triclinic C3H9Cl2N5 [P-1] by r²SCAN+rVV10 => ΔE_hull 206 meV per atom, cohesive energy (E_coh) 4.00 eV atom⁻¹, volumetric mass density 1.57 g/cc
Ba2YbInSe5 [Cmc21] by r²SCAN+rVV10 => magnitude of ms(Yb) with SOC 0.59 μ_B
Zr2ZnGa3 [R-3m], neutral Zr vacancy, 24-atom cell by HSEsol+SOC => mean density of states in a window of roughly ±0.4 eV centred on EF 0.340 states/eV per atom
triclinic C26H42Si2 [P-1] by r²SCAN+rVV10 => splitting of the top two valence bands 0.00 eV
melt-quenched amorphous In0.91Si0.09O1.54 by r²SCAN+rVV10 (remark: a learned potential made the glass) => harmonic cV at 500 K 0.433 kJ/(kg K), harmonic cV at 600 K 0.447 kJ/(kg K)
Hf2Ti4TaNb2 [P-1] by r2SCAN => calculated band gap including spin-orbit coupling 0.00 eV
monoclinic Mn3 Rh2 Te8 [C2/m] by r²SCAN+rVV10 => mean atomic volume 26 Å^3/atom
tetragonal Ge2 Hf1 Ta1 V2 [P4mm] by r2SCAN => D(EF) 0.40 per eV per atom
monoclinic Cu2 Ge1 Hg1 S2 Se2 [C2], sulfur-on-selenium antisite defect (SSe), growth conditions giving the lowest defect formation energy by r²SCAN with HSE06 band edges => formation energy with the Fermi level at midgap 0.09 eV
Ni3TeO8 [P2] by r²SCAN+U => total spin mag. moment incl. SO coupling 4.00 μB per formula unit
cubic Ga1 Ge1 Ti6 [Fm-3m] by r2SCAN => compression modulus 119 GPa
tetragonal Fe4 Ni15 Ru1 [P4/mmm] by r2SCAN => net spin moment 1.3 μB/atom